DFT results

## Rb4AuI2Cl (P2/m)
r2SCAN+rVV10 results
computed direct band gap with SOC: 3.58 eV

## ZnCsI$_{3}$ (Cmc2$_{1}$)
r2SCAN+rVV10 results
computed direct band gap with SOC: 3.23 eV